DFT results

Ba2BiSbS5 (Cmc21) by HSE06 + SOC -> intrinsic Seebeck coefficient at room temperature -6 uV/K, intrinsic Seebeck coefficient at 600 K 22 uV/K, intrinsic Seebeck coefficient at 900 K 31 uV/K
In2AsP (I-42d) by HSE06 + SOC -> intrinsic Seebeck coefficient at 600 K -552 uV/K, intrinsic Seebeck coefficient at 900 K -350 uV/K
Nb2C (P-3m1) by r2SCAN + SOC (remark: The undoped crystal's own electrons and holes change the coefficient by 10 μV/K or more up to 10²¹ per cm³ at 300 K, up to 10²¹ at 600 K and up to 10²¹ at 900 K, and the second set's often at heavier doping and lower temperature too. Those values, of which some even have their sign reversed, hang on the overlap, and on giving electrons and holes the same relaxation time. r2SCAN can close a real gap. HSE06 gives these bands no gap) -> intrinsic Seebeck coefficient at room temperature -24 uV/K, intrinsic Seebeck coefficient at 600 K -38 uV/K, intrinsic Seebeck coefficient at 900 K -42 uV/K
monoclinic Y3ScS6 (P2_1/m) by r2SCAN + SOC -> S (undoped, highest-σ direction, 600 K) 693 uV/K, S (undoped, highest-σ direction, 900 K) -438 uV/K, zero-doping Seebeck coefficient at 600 K in the second most conductive principal direction -642 uV/K, zero-doping Seebeck coefficient at 900 K in the second most conductive principal direction 398 uV/K, thermopower S at 900 K (undoped, direction of third-highest electrical conductivity) 131 uV/K
monoclinic CdSnSbP (Cc) by HSE06 + SOC -> S (undoped, highest-σ direction, 300 K) -417 uV/K, S (undoped, highest-σ direction, 600 K) -271 uV/K, S (undoped, highest-σ direction, 900 K) -190 uV/K, zero-doping Seebeck coefficient at room temperature in the second most conductive principal direction -723 uV/K, zero-doping Seebeck coefficient at 600 K in the second most conductive principal direction -365 uV/K, zero-doping Seebeck coefficient at 900 K in the second most conductive principal direction -245 uV/K
triclinic C20H12FeN8Pd (P-1) by r2SCAN + SOC -> S (undoped, highest-σ direction, 900 K) 714 uV/K, zero-doping Seebeck coefficient at 900 K in the second most conductive principal direction 924 uV/K, thermopower S at 900 K (undoped, direction of third-highest electrical conductivity) 165 uV/K
Hg2Cd2ZnTe5 (I-4m2) by r2SCAN + SOC (remark: The undoped crystal's own electrons and holes change the coefficient by 10 μV/K or more up to 10¹⁹ per cm³ at 600 K and up to 10¹⁹ at 900 K, and the second set's often at heavier doping and lower temperature too. Those values, of which some even have their sign reversed, hang on the gap, and on giving electrons and holes the same relaxation time. r2SCAN usually makes a gap too narrow. HSE06 gives these bands a gap of 0.60 eV) -> intrinsic Seebeck coefficient at room temperature -361 uV/K, intrinsic Seebeck coefficient at 600 K -191 uV/K, intrinsic Seebeck coefficient at 900 K -139 uV/K
tetragonal Ag2MgGeSe4 (I-4) by r2SCAN + SOC (remark: The undoped crystal's own electrons and holes change the coefficient by 10 μV/K or more up to 10¹⁸ per cm³ at 900 K, and the second set's often at heavier doping and lower temperature too. Those values hang on the gap, and on giving electrons and holes the same relaxation time. r2SCAN usually makes a gap too narrow. HSE06 gives these bands a gap of 1.54 eV) -> intrinsic Seebeck coefficient at 600 K -633 uV/K, intrinsic Seebeck coefficient at 900 K -438 uV/K
trigonal Cs2CeCl6 (P-3m1) by r2SCAN + SOC -> intrinsic Seebeck coefficient along the a axis at 900 K 1110 uV/K, Seebeck coefficient Sc of the undoped material at 900 K 1076 uV/K
hexagonal TmCuPb (P6_3mc) by HSE06 -> intrinsic Seebeck coefficient at room temperature -10 uV/K, intrinsic Seebeck coefficient at 600 K -19 uV/K, intrinsic Seebeck coefficient at 900 K -26 uV/K
LaGaOSe2 (Pca21) by r2SCAN + SOC -> intrinsic Seebeck coefficient along the a axis at 900 K 109 uV/K, intrinsic Seebeck coefficient along the b axis at 900 K 1103 uV/K, Seebeck coefficient Sc of the undoped material at 900 K 53 uV/K
orthorhombic SrAu2P4 (Fddd) by HSE06 + SOC -> intrinsic Seebeck coefficient at room temperature 150 uV/K, intrinsic Seebeck coefficient at 600 K 100 uV/K, intrinsic Seebeck coefficient at 900 K 81 uV/K
orthorhombic WGe2 (Pnma) by r2SCAN + SOC (remark: The undoped crystal's own electrons and holes change the coefficient by 10 μV/K or more up to 10²¹ per cm³ at 300 K, up to 10²¹ at 600 K and up to 10²¹ at 900 K, and the second set's often at heavier doping and lower temperature too. Those values hang on the overlap, and on giving electrons and holes the same relaxation time. HSE06 gives these bands no gap) -> intrinsic Seebeck coefficient at 600 K 9 uV/K
monoclinic Ba3Ga2Sb4 (C2/m) by HSE06 + SOC -> S (undoped, highest-σ direction, 300 K) -26 uV/K, S (undoped, highest-σ direction, 600 K) -29 uV/K, S (undoped, highest-σ direction, 900 K) -32 uV/K, zero-doping Seebeck coefficient at room temperature in the second most conductive principal direction 17 uV/K, zero-doping Seebeck coefficient at 600 K in the second most conductive principal direction 38 uV/K, zero-doping Seebeck coefficient at 900 K in the second most conductive principal direction 54 uV/K
CuPt-ordered GaAlAs2 (R3m) by r2SCAN + SOC -> intrinsic Seebeck coefficient along the a axis at 900 K -450 uV/K, Seebeck coefficient Sc of the undoped material at 900 K -315 uV/K
arsenopyrite-type RhP2 by HSE06 + SOC -> intrinsic Seebeck coefficient at 600 K 515 uV/K, intrinsic Seebeck coefficient at 900 K 355 uV/K
triclinic Ge7Si9 (P1) by HSE06 + SOC -> intrinsic Seebeck coefficient at 600 K 4 uV/K, intrinsic Seebeck coefficient at 900 K 22 uV/K
hexagonal DyMgIn (P-62m) by HSE06 -> intrinsic Seebeck coefficient at room temperature -11 uV/K, intrinsic Seebeck coefficient at 600 K -21 uV/K, intrinsic Seebeck coefficient at 900 K -26 uV/K
TmMgGa (P-62m) by HSE06 -> intrinsic Seebeck coefficient at room temperature -16 uV/K, intrinsic Seebeck coefficient at 600 K -29 uV/K, intrinsic Seebeck coefficient at 900 K -36 uV/K
Ba2SnTe2S2 (P21/m) by r2SCAN + SOC (remark: The undoped crystal's own electrons and holes change the coefficient by 10 μV/K or more up to 10¹⁸ per cm³ at 900 K, and the second set's often at heavier doping and lower temperature too. Those values hang on the gap, and on giving electrons and holes the same relaxation time. r2SCAN usually makes a gap too narrow. HSE06 gives these bands a gap of 1.30 eV) -> intrinsic Seebeck coefficient at 600 K -261 uV/K, intrinsic Seebeck coefficient at 900 K -240 uV/K
TlLuTe2 (R-3m) by r2SCAN + SOC (remark: The undoped crystal's own electrons and holes change the coefficient by 10 μV/K or more up to 10¹⁸ per cm³ at 900 K, and the second set's often at heavier doping and lower temperature too. Those values hang on the gap, and on giving electrons and holes the same relaxation time. r2SCAN usually makes a gap too narrow. HSE06 gives these bands a gap of 0.79 eV) -> intrinsic Seebeck coefficient along the a axis at 900 K -17 uV/K, Seebeck coefficient Sc of the undoped material at 600 K 468 uV/K, Seebeck coefficient Sc of the undoped material at 900 K 319 uV/K
tetragonal MgGaAlTe4 (I-4) by HSE06 + SOC -> intrinsic Seebeck coefficient along the a axis at 900 K -349 uV/K, Seebeck coefficient Sc of the undoped material at 900 K -381 uV/K
rhombohedral CdInSbS (R3m) by r2SCAN + SOC (remark: The undoped crystal's own electrons and holes change the coefficient by 10 μV/K or more up to 10¹⁹ per cm³ at 300 K, up to 10¹⁹ at 600 K and up to 10²⁰ at 900 K, and the second set's often at heavier doping and lower temperature too. Those values hang on the gap, and on giving electrons and holes the same relaxation time. r2SCAN usually makes a gap too narrow. HSE06 gives these bands a gap of 0.04 eV) -> intrinsic Seebeck coefficient at room temperature 41 uV/K, intrinsic Seebeck coefficient at 600 K 15 uV/K, intrinsic Seebeck coefficient at 900 K -1 uV/K
orthorhombic Zn2VN3 (Cmc2_1) by r2SCAN + SOC -> intrinsic Seebeck coefficient along the a axis at 900 K 194 uV/K, intrinsic Seebeck coefficient along the b axis at 900 K -215 uV/K, Seebeck coefficient Sc of the undoped material at 900 K -516 uV/K